r²SCAN predicts that Ti10O13 (C2/m) has an E_form of -3.0 eV/atom.
PBEsol+D3(BJ) gives lithium cadmium tin sulfide (Li2CdSnS4) (I-42m, no. 121) an E_form of -1.0 eV/atom.
r²SCAN+D4 gives CuIn2AsTe2 (I-4m2) an E_form of -0.4 eV/atom.
r²SCAN-L predicts that ordered Ta0.5Nb0.5N (Pmma, no. 51) ((3,3) superlattice) (remark: doubtful: it includes the strain energy of another functional's geometry) has an E_form of -1.2 eV/atom.
r²SCAN+rVV10 gives La4As2TeS (Imma, no. 74) an E_form of -2.0 eV/atom.
HSE gives In5Al7S18 (P1) an E_form of -1.0 eV/atom.
r²SCAN predicts that SrLaBiZnO6 (P21, no. 4) has an E_form of -2.3 eV/atom.
HSE predicts that the Mo-Ir-Cu-Pt compound Mo2IrCu2Pt3 (Pmm2, no. 25) has an E_form of -0.1 eV/atom.
r²SCAN gives strontium palladium platinum arsenide (Sr4PdPt3As4) (C2, no. 5) an E_form of -1.2 eV/atom.
r²SCAN+rVV10 gives potassium sodium gallium antimonide (K6Na3GaSb4) (P63/mmc, no. 194) an E_form of -0.6 eV/atom.
r²SCAN+rVV10 predicts that GeS4 (P1, no. 1) (spin polarization neglected) has an E_form of -0.2 eV/atom.
GGA-PBEsol gives ordered Mg0.5Hg0.5S (I-42d, no. 122) an E_form of -0.8 eV/atom.